[r2SCAN+U] Bi2FeGaO6 (space group R3, #146): unit cell volume (hexagonal axes) = 371.1 Å³, number of atoms in the cell = 30
[PET-MAD-S 1.6 (machine-learned potential)] RaHg2P2 (space group P-3m1): unit cell volume = 137.2 Å³, number of formula units Z = 1
[GGA-PBE] CsTl4F5 (space group I4/m, #87): unit cell volume = 497.6 Å³, number of formula units Z = 2, volume per atom = 24.88 Å³
[r²SCAN] C15 ZrMo2 (space group Fd-3m, #227): unit cell volume = 438.5 Å³, number of formula units Z = 8
[GGA-PBE] B7N2P3As2 (space group Imm2, #44): unit-cell volume = 296.7 Å³, number of atoms in the cell = 28, volume per atom = 10.59 Å³
[GGA-PBEsol] fcc cobalt: volume of the unit cell = 42.01 Å³, number of atoms in the cell = 4
[r²SCAN] HfGa2-type TiAl2: volume of the conventional unit cell (24 atoms) = 377.0 Å³
[r2SCAN+rVV10] NaErSe2 (space group R-3m): volume of the conventional unit cell (hexagonal axes) = 294.6 Å³, number of formula units Z = 3
[HSE] W2CrSi2C5 (space group P3m1, #156): unit cell volume (10 atoms) = 115.0 Å³
[r²SCAN] Hg4SSe3 (space group P-43m, #215): cell volume = 230.2 Å³, number of formula units Z = 1
[r2SCAN+rVV10] Y6CN2 (space group C2/m, #12): cell volume = 389.3 Å³, number of formula units Z = 2
[r2SCAN+U+rVV10] Fr2Mn3Cl8 (space group C2/m): volume of the unit cell = 802.6 Å³, number of formula units Z = 2